formula	symmetry	case	functional	remark	result
VB2O4	Pccn	-	r2SCAN+DMFT at 600 K	-	magnetic-ion share of the DMFT DOS at the gap edge where that share is smaller (0 if gapless or if a wide band sets the gap) 91 %
Hf2Ru	P4/mmm	-	DFT (PBEsol)	-	lowest ω_opt(Γ) (< 0 if imaginary) 65.98 cm-1
Pd3Au12Zn	P4/mmm	-	DFT (r2SCAN)	-	zinc electric field gradient (V_zz) -0.66 ×10²¹ V/m²; asymmetry parameter η of the Zn EFG tensor 0.00; Zn quadrupolar coupling constant C_Q (absolute value) 1.94 MHz; maximum zinc nuclear quadrupole resonance (NQR) frequency 0.582 MHz
GaAs(110)/CeO2(110)	-	-	r2SCAN+rVV10	-	ideal work of separation 1.31 J m⁻²; shortest film–substrate distance 1.89 Å; interfacial dipole shift 1.62 eV
rock-salt PbTe	Fm-3m	Bi on Pb's site, in the growth that favours it most	r2SCAN+rVV10 with HSE06 band edges	-	formation energy at the VBM for charge state +1 -0.43 eV; formation energy at the VBM for charge state 0 0.72 eV
ZrVSn	I4/mmm	-	DFT (r2SCAN)	-	g(E_F) 0.36 per eV per atom
Fe3Rh2	C2/m	-	hybrid DFT (HSE06)	-	calculated band-gap energy 0.00 eV
monolayer BiOI on Cr(100)	-	-	r2SCAN+rVV10 with HSE06 band edges	this method failed a lab check: a barrier's change between two contacts, against spectra	p-type Schottky barrier height 2.748 eV
BeZnGe2As4	I-42m	(101) surface plane, Ge-terminated, with As beneath and, on the other side, As-terminated, with Zn beneath	DFT (r2SCAN)	-	mean surface energy γ 0.95 J m⁻²; mean tensile surface stress τ (in-plane average) 1.6 N/m
NaTlIn2I8	I-4m2	-	r2SCAN+rVV10	-	ΔH_f -0.71 eV/atom
BaZn2Si2O7	Cmcm	Ba vacancy (V_Ba)	r2SCAN with HSE06 band edges	further charges may be stable	zero-phonon line for electron capture in charge state -1 3.38 eV; reorganisation energy λ for electron capture by a centre of charge -1 1.41 eV; mean phonon energy E_ph for capture of an electron by the -1 charge state 68 meV; Huang–Rhys factor (lower bound) for electron capture in the -1 charge state 20.7; classical barrier for nonradiative electron capture in the -1 charge state 0.69 eV; photoluminescence peak energy for radiative recombination of a conduction-band electron with the defect in charge state -1 1.97 eV
Bi6SiTe10	R-3m	-	r2SCAN and r2SCAN+rVV10	has imaginary modes	ion-clamped dielectric constant 27.6; refractive index n 5.25; birefringence Δn 1.087; sub-gap reflectivity R 0.462; electronic polarisability 123 Å³ per formula unit; highest polar longitudinal optical phonon frequency 223 cm-1
Mo2Ru4CuAl	R-3m	-	DFT (LDA)	-	DOS within ~0.4 eV of E_F 0.454 states/eV per atom
ordered CsI0.5Br3.5	I4/mmm	-	r2SCAN+rVV10	-	electron DOS effective mass 3.1 m₀; N_C (300 K) 1.4e+20 cm^-3; gap to the next-higher conduction band 0.14 eV; effective mass of holes 0.45 m₀; density-of-states mass m_d* for holes 3.5 m₀; valence band effective density of states N_v at 300 K 1.7e+20 cm^-3
TlLuO2	R-3m	-	r2SCAN+rVV10	-	ΔH_f -2.61 eV/atom
Rh2MnIn	P4/mmm	-	DFT (r2SCAN)	-	bulk resistivity times mean free path along the axis where the product is largest 15.9 ×10⁻¹⁶ Ω m²; degree of spin polarization of the current -9 %
Ca3YRhO6	R-3c	-	DFT (r2SCAN)	-	rhodium electric field gradient (V_zz) 3.55 ×10²¹ V/m²; asymmetry parameter η of the Rh EFG tensor 0.00; oxygen electric field gradient (V_zz) 7.78 ×10²¹ V/m²; asymmetry parameter η of the O EFG tensor 0.26; O quadrupolar coupling constant C_Q (absolute value) 4.82 MHz; maximum oxygen nuclear quadrupole resonance (NQR) frequency 1.43 MHz
LiNbCoGa	F-43m	-	DFT (r2SCAN)	-	calculated density 7.45 g/cc; formation energy ΔE_cp relative to the most competing phases -1 meV per atom; atomization energy per atom 4.20 eV/atom
C18H18O4S2	C2	-	hybrid DFT (HSE06)	-	calculated band-gap energy 3.41 eV
RbNa2HgF8	P-1	-	r2SCAN shifted to the HSE06 gap	-	calculated onset energy in excess of the band gap E_g 0.00 eV; lowest photon energy with direct absorption coefficient α_dir ≥ 10 μm⁻¹ 2.69 eV; direct optical absorption coefficient α at λ = 589 nm 0.00 per μm; ideal solar cell efficiency for a 0.5 μm thick absorber with direct absorption only 3.5 %
TiP2S6	Fdd2	holes	r2SCAN+SOC	-	peak thermoelectric power factor per relaxation time at 300 K 13 ×10¹⁰ W/(m K² s); peak thermoelectric power factor per relaxation time at 600 K 19 ×10¹⁰ W/(m K² s); peak thermoelectric power factor per relaxation time at 900 K 20 ×10¹⁰ W/(m K² s)
RbLaPuCl6	P-31c	-	r2SCAN+rVV10	-	magnitude of m_s(Pu) with SOC 5.16 Bohr magnetons; net spin moment with SOC 5.85 μB per formula unit
Ag2CdGeSSe3	Aem2	-	PET-OMAD-S (machine-learned potential)	-	compression modulus 56 GPa
Cs2LiScBr6	R-3m	-	hybrid DFT (HSE06)	-	calculated minimum direct energy gap 4.42 eV; calculated fundamental gap including spin–orbit effects 4.36 eV